We ran r2SCAN meta-GGA on MnO₂Pt (R3̄m) and found that its ρ is 10.10 g/cc, its ⟨d_NN⟩ is 2.001 Å, its lattice parameter along the a axis is 2.972 Å, its unit-cell edge length c is 18.18 Å and its average Mn-site bond length (6 nearest neighbors) is 2.000 Å.
When Cu in dilute solid solution in B₃Co₁₀Mn (Fm3̄m) is calculated with r2SCAN meta-GGA, the solution energy of Cu relative to its pure element is 0.40 eV, the heat of solution of copper at its solubility limit is 0.40 eV, the relaxation volume of the Cu solute is 0.4 Å3 and the excess of the dissolution enthalpy at saturation over its element-referenced value is 0.00 eV.
We ran r2SCAN meta-GGA on the (100) face of AgLi₂Sn (F4̄3m) (top layer a half-occupied layer of LiAg, then LiSn) and found that its Δz of surface Li (positive away from the slab center) is 0.03 Å and its Δz of surface Ag (positive away from the slab center) is -0.44 Å.
When Cd₄Se₅Zn (R3m) is calculated with r2SCAN + spin-orbit coupling, the valence-band spin splitting Δ_v is 1 meV and the conduction-band spin splitting is 0.00 meV.
When CsHgHoTe₃ (Cmcm) is calculated with r2SCAN+rVV10, the mean atomic volume is 36.3 A^3/atom.
When Fe₃Ni₂ (Immm) is calculated with GGA-PBEsol, the calculated band gap E_g is 0.00 eV.
We ran r2SCAN meta-GGA on BaCu₄Sb₂ (R3̄m) and found that its PDOS(E_F) of barium 5d orbitals per eV per atom of Ba is 0.84, its PDOS(E_F) of copper 3d orbitals per eV per atom of Cu is 0.085, its PDOS(E_F) of antimony 5s orbitals per eV per atom of Sb is 0.011 and its PDOS(E_F) of antimony 5p orbitals per eV per atom of Sb is 0.32.
We ran r2SCAN + spin-orbit coupling on Cs2Cd3Te4 (Ibam) and found that its valence-band spin splitting Δ_v is 0.00 meV, its valence-band spin-splitting coefficient α is 0.00 eV Å, its conduction-band spin splitting is 0.00 meV and its k-linear conduction-band spin-splitting coefficient is 0.00 eV Å.
When MgRh₂Y (P4/mmm) is calculated with r2SCAN meta-GGA, the Rh-site V_zz is 0.48 ×10²¹ V/m² and the asymmetry parameter of the electric field gradient at Rh is 0.00.
We ran r2SCAN meta-GGA on AlCe₃S₇V (P6₃) and found that its S 3p PDOS per atom integrated over occupied states is 4.7 and its occupied S 3p band centre relative to the VBM is -3.33 eV.
When potassium dicyanamide (P2₁/c) is calculated with r2SCAN shifted to the HSE06 gap, the direct absorption onset at α = 1 μm⁻¹ is 5.09 eV, the calculated optical absorption onset relative to E_g is 0.08 eV, the direct absorption onset at α = 10 μm⁻¹ is 5.12 eV, the α_dir(589 nm) is 0.00 per μm and the theoretical maximum power conversion efficiency of a 0.5 μm thick solar cell from direct absorption is 0.0 %.
We ran r2SCAN meta-GGA on amorphous Co₆₈Nb₁₈Sc₁₄ (remark: a learned potential made the glass) and found that its harmonic vibrational heat capacity per unit mass at 500 K is 0.386 J g⁻¹ K⁻¹ and its harmonic vibrational heat capacity per unit mass at 600 K is 0.389 J g⁻¹ K⁻¹.